Simulation summary

At the r2SCAN level, MgAl$_2$SiP$_4$ (Pc, #7) (remark: without LO-TO splitting) shows a maximum zone-center phonon frequency (no LO-TO splitting) of 485 1/cm.
According to r2SCAN with HSE06 band edges, a germanium substitutional on arsenic (GeAs) in CaGa$_2$As$_2$ (R$\bar{3}$m, #166) (Δμ at the growth limit of lowest defect ΔH$_f$) (remark: Its formation energy is below zero at every Fermi level, so either the crystal takes up this defect in bulk, or a competing phase that would limit it isn't listed) has a ΔE$_f$(q = 0) with the Fermi energy at the VBM of -0.18 eV and a ΔE$_f$(q = -1) with the Fermi energy at the VBM of -0.18 eV.
According to r2SCAN, SrB$_2$SiS$_6$ (P1, #1) (remark: without LO-TO splitting) has a maximum zone-center phonon frequency (no LO-TO splitting) of 711 1/cm.
At the r2SCAN+D3(BJ) level, carbon dioxide phase III shows a m$_e$* of 0.71 m0.
According to r2SCAN+rVV10, monoclinic SiAs (C2/m) has an energy above the convex hull of 0.0 meV/atom, an energy of cohesion of 4.05 eV/atom and a D$_{calc}$ of 3.74 g/cm^3. Experiment gives SiAs (C2/m) a density of 3.76 g/cm³.
According to PBEsol, ZnLi$_2$SiS$_4$ (Pmn2$_1$, #31) has a volume per atom of 19.0 A^3/atom.
According to r2SCAN, Sc2AsP (P63/mmc) has a reflectance (λ = 450 nm) of 42 %, a reflectance (λ = 550 nm) of 40 %, a reflectance (λ = 633 nm) of 40 % and a reflectance (λ = 650 nm) of 40 %.
According to r2SCAN+rVV10 shifted to the HSE06 gap, RbAg$_2$Br$_2$Cl (P2$_1$/m, #11) has a refractive index n$_b$ at 589 nm of 1.93, a refractive index at 589 nm in a direction 36° from the a axis of 1.96 and a RI at 589 nm (19° from the c axis) of 1.98.